Compound; Symmetry; Theory; Result
Ta2W2Ru; I4/mmm, No. 139; r2SCAN meta-GGA; "volume of the conventional unit cell 162.1 Å³; number of formula units Z 2"
BaPdInSn2; I4mm; rev-vdW-DF2; "unit-cell volume 271.7 Å³; number of formula units Z 2"
rubidium; Im-3m, No. 229; B3LYP; unit-cell volume (2 atoms) 189.8 Å³
CIPSe; P-31c, No. 163; PBE+D3(BJ); cell volume V (20 atoms) 453.9 Å³
Mn3ZnN; Pm-3m, No. 221; PET-OMat-S (machine-learned potential); volume of the unit cell (Z = 1) 54.81 Å³
alpha-germanium monosulfide; -; r2SCAN+rVV10; "volume of the conventional unit cell (8 atoms) 168.6 Å³; volume per atom 21.08 Å³"
Gd3MoO7; P212121, No. 19; r2SCAN+U; "cell volume V (44 atoms) 591.4 Å³; volume per atom 13.44 Å³"
SrNiZr2N4; Cmcm, No. 63; r2SCAN meta-GGA; "volume of the unit cell 415.0 Å³; number of formula units Z 4"
WAsSe; R-3m, No. 166; r2SCAN meta-GGA; cell volume (hexagonal axes, Z = 6) 369.9 Å³
rutile ruthenium dioxide; -; GFN1-xTB (tight binding); "cell volume 63.36 Å³; number of formula units Z 2"
AuAg2Sb4; C2/m; GGA-PBEsol; "volume of the conventional unit cell 329.6 Å³; number of formula units Z 2"
Nb3MnSe6; P6322, No. 182; GGA-PBEsol; volume of the unit cell (Z = 2) 391.6 Å³
Ga4Al2As3Bi3; P3m1, No. 156; SG4; "unit cell volume (Z = 1) 323.3 Å³; volume per atom 26.94 Å³"
Hf4C3; R-3m; r2SCAN meta-GGA; "unit-cell volume (hexagonal axes) 298.7 Å³; number of formula units Z 3"
YPd5Si; P4/mmm, No. 123; r2SCAN+rVV10; "unit cell volume 112.8 Å³; number of atoms in the cell 7"
SnGeSeTe; Pmc21; SCAN+rVV10; "unit cell volume 223.0 Å³; number of atoms in the cell 8"